Calculated properties

Calculations on Mg3ZnS4 in P-43m (temperature: 300, mass of: Zn, mass: 112.4) with Boltzmann equation in r2SCAN, with Zn's mass set to 112.4 yield a mean lattice thermal conductivity at 300 K by the Boltzmann equation in r2SCAN, with one element's mass changed of 14.52 W/(m K), a lattice thermal conductivity in its best direction at 300 K by the Boltzmann equation in r2SCAN, with one element's mass changed of 14.52 W/(m K), a lattice thermal conductivity in its worst direction at 300 K by the Boltzmann equation in r2SCAN, with one element's mass changed of 14.52 W/(m K), a ratio of the best direction's lattice thermal conductivity to the worst's at 300 K by the Boltzmann equation in r2SCAN, with one element's mass changed of 1.00, a mean lattice thermal conductivity with one isotope of each element at 300 K by the Boltzmann equation in r2SCAN, with one element's mass changed of 15.20 W/(m K) and a mean width of the phonons, as a share of their frequency, at 300 K by the Boltzmann equation in r2SCAN, with one element's mass changed of 0.92 %. With Boltzmann equation in r2SCAN, with Cd's mass set to 200.6, we obtain for Cu2CdSiTe4 in I-4, tetragonal (temperature: 300, mass of: Cd, mass: 200.6) a mean lattice thermal conductivity at 300 K by the Boltzmann equation in r2SCAN, with one element's mass changed of 2.81 W/(m K), a lattice thermal conductivity in its best direction at 300 K by the Boltzmann equation in r2SCAN, with one element's mass changed of 2.93 W/(m K), a lattice thermal conductivity in its worst direction at 300 K by the Boltzmann equation in r2SCAN, with one element's mass changed of 2.57 W/(m K), a ratio of the best direction's lattice thermal conductivity to the worst's at 300 K by the Boltzmann equation in r2SCAN, with one element's mass changed of 1.14, a mean lattice thermal conductivity with one isotope of each element at 300 K by the Boltzmann equation in r2SCAN, with one element's mass changed of 2.86 W/(m K) and a mean width of the phonons, as a share of their frequency, at 300 K by the Boltzmann equation in r2SCAN, with one element's mass changed of 2.07 %.